DFT results

[HSE] monoclinic Zn2In2As2SeS in Pm, 1 + 1 superlattice: ρ_calc = 5.107 g/cm^3, average nearest-neighbor distance ⟨dNN⟩ = 2.493 Å, lattice parameter a = 7.143 Å, lattice parameter b = 4.164 Å, lattice parameter c = 7.213 Å, β (conventional cell) = 109.7 degrees
[r²SCAN+rVV10] orthorhombic Ca(NH3BH3)2(BH4)2 in Aea2: hole DOS mass mdh = 3.3 m₀, Nv at room temperature = 1.5e+20 cm⁻³, VB1–VB2 splitting = 0.00 eV
[r²SCAN] Cu2Mg7O9 in P-1: ⟨V_Bader⟩(Cu) = 9.0 Å³, ⟨V_Bader⟩(Mg) = 4.5 Å³, ⟨V_Bader⟩(O) = 13.3 Å³
[r²SCAN+rVV10 shifted to the HSE06 gap] triclinic Li2SeO3 in P-1: refractive index at 589 nm at 32° to the c axis = 1.64, refractive index at 589 nm for light polarized at 24° to b = 1.80, index of refraction at 24° to the a-axis for a wavelength of 589 nm = 1.81
[r²SCAN] orthorhombic Y3Pt3InSb2 in Imm2: ρ_calc = 9.26 g/cm^3, E_compound − E_competing phases = 60 meV atom⁻¹, cohesive energy = 5.32 eV per atom, Fermi-level density of states = 0.59 per eV per atom
[r²SCAN] orthorhombic SrCaCu3 in Cmcm: calculated band gap = 0.0 eV
[HSE06+BSE] tetragonal BeNa2F4 in I-42m: binding energy of the lowest Q = 0 exciton = 1.960 eV, optical gap (lowest bright exciton) = 7.457 eV, n(589 nm) with excitonic effects = 1.387
[BEEF-vdW] AsSe2S3F in P1 (remark: doubtful: it relaxed to a cell whose proportions differ from the given one's by over 8%): atomic volume = 29 A^3/atom
[r²SCAN] CaLaAgSn in F-43m: reflectance (λ = 450 nm) = 63 %, reflectance (λ = 550 nm) = 53 %, reflectance (λ = 633 nm) = 46 %, reflectance (λ = 650 nm) = 45 %
[r²SCAN] VMnNi2 in I4/mmm: second-order elastic constant C11 = 212 GPa, second-order elastic constant C12 = 139 GPa, second-order elastic constant C13 = 139 GPa, second-order elastic constant C33 = 293 GPa, second-order elastic constant C44 = 141 GPa, second-order elastic constant C66 = 133 GPa
[r²SCAN] tetragonal Pt12Si5(110) in I4/m, Pt termination above Si: average surface stress (fxx + fyy)/2 (positive in tension) = 2.3 N/m
[r²SCAN+rVV10] C26H32Cd2N6O12 in P-1: compression modulus = 18 GPa